Computed values

## Ge₂Si in P3m1, No. 156
r2SCAN results
volume of the unit cell (Z = 2): 130.7 Å³
volume per atom: 21.78 Å³

## Ti₄H₃ in I-43d, No. 220
r2SCAN results
cell volume V (28 atoms): 309.4 Å³
volume per atom: 11.05 Å³

## TiN
PBE results
volume of the unit cell: 76.63 Å³
number of atoms in the cell: 8
volume per atom: 9.578 Å³

## Mg3Mn2N4 in C2/c
r2SCAN results
unit cell volume: 381.2 Å³
number of atoms in the cell: 36